First-principles data

RbYO2 (rubidium yttrium oxide) (R-3m, rhombohedral), H_i defect by DD-RSH-CAM => (-1/+1) charge transition level above the VBM 4.91 eV, (-1/+1) charge transition level below the CBM 1.90 eV
La4Al2O9 (lanthanum aluminum oxide) (P2_1/c, monoclinic), H_i defect by r2SCAN with HSE06 band edges => (-1/+1) charge transition level above the VBM 3.75 eV, (-1/+1) charge transition level below the CBM 1.96 eV
CdZnS2 (cadmium zinc sulfide) (Pna2_1, orthorhombic), Ni_Zn defect by r2SCAN with HSE06 band edges => (0/+1) charge transition level above the VBM 0.56 eV, (0/+1) charge transition level below the CBM 2.12 eV, (-1/0) charge transition level above the VBM 2.32 eV, (-1/0) charge transition level below the CBM 0.36 eV